First-principles data

DFT-r2SCAN predicts that zincblende SeZn (started as R3m) has an energy relative to the rocksalt structure of -318.6 meV/atom.